Computed values

Co5(TeO3)4Br2 (space group C2/c) by r2SCAN+U+rVV10 -> hole density-of-states effective mass 4.4 m_e, effective DOS Nv (T = 300 K) 2.3e+20 cm⁻³, ΔE to next VB (same spin) 0.03 eV
ordered Hf1.5Ti0.5Fe (space group Amm2, #38) by PET-OMat-S (machine-learned potential) (remark: without LO-TO splitting) -> maximum zone-center phonon frequency (no LO-TO splitting) 235 cm^-1
AlPdLiF6 (space group P-31c, #163), T = 600 K by r2SCAN -> lattice heat conductivity 3.2 W/m-K, kL (no isotope scattering) 3.2 W/m-K, lattice thermal conductivity of a polycrystal with 100 nm grains 2.7 W/m-K, lattice thermal diffusivity αL 0.88 mm²/s, isochoric heat capacity per unit volume 3.58 MJ/(m³ K), Cv-weighted anharmonic phonon linewidth as % of frequency 7.3
Cu3AuS2 (space group P1) by HSE06 -> computed smallest valence-to-conduction band separation at the same k-point 1.75 eV, computed band-gap energy (incl. SOC) 1.12 eV, computed minimum vertical band gap in the presence of SOC 1.67 eV
AgZnGaF6 (space group P-31c) by r2SCAN -> 1D u_rms(Ag) at 0 K 0.048 Å, 1D u_rms(Zn) at 0 K 0.047 Å, 1D u_rms(Ga) at 0 K 0.043 Å, 1D u_rms(F) at 0 K 0.067 Å
NbFeS5 (space group P21/m, #11) by HSE06 -> computed energy gap 0.00 eV
Li3Tl3MgBr8 (space group R-3m) by r2SCAN+SOC -> r2SCAN band gap with spin-orbit coupling 2.10 eV
NiZr2Si2 (space group Immm, #71) by PBEsol -> density of states within about 0.2 eV of the Fermi energy 0.688 states/eV per atom, isotropic shear modulus μ (Hill approximation) 108.0 GPa, Hill Young's modulus EH 266.2 GPa, Poisson's ratio νH in the Hill approximation 0.233, polycrystalline P-wave velocity 7.008 km/s, transverse wave speed cT in a polycrystalline solid 4.137 km/s